Simulation summary

| crystal | space group | functional | result |
|---|---|---|---|
| Pb$_{3}$Sr$_{7}$N$_{2}$ | Cmmm | r2SCAN | unit cell volume (Z = 2) 710.6 Å³ |
| Ta$_{3}$Sr$_{5}$SbO$_{15}$ | P3m1 | MACE-MPA-0 (machine-learned potential) | cell volume V 332.4 Å³; number of formula units Z 1; volume per atom 13.85 Å³ |